Simulation summary

Crystal	Space group	Functional	Result
P₄TeTi₂	P6̄m2	LDA	cell volume (Z = 1) 164.2 Å³
IrNi₂PtSc₂	P1	r2SCAN	cell volume (Z = 2) 181.7 Å³
As₂S₃Sc₄	Immm	r2SCAN+rVV10	conventional cell volume (Z = 2) 375.7 Å³
AgY₃	Pnma	rev-vdW-DF2	unit cell volume (16 atoms) 450.7 Å³
BaCeO3	Pnma	r2SCAN	unit cell volume (20 atoms) 343.0 Å³; volume per atom 17.15 Å³
AlBiSc₂Te₅	P3m1	r2SCAN+rVV10	unit-cell volume (27 atoms) 850.0 Å³; volume per atom 31.48 Å³
C₂GeSn	P4̄m2	PET-OMat-S (machine-learned potential)	unit cell volume 113.9 Å³; number of atoms in the cell 8
AuGaS₂	Cc	PBEsol	unit-cell volume (Z = 4) 334.0 Å³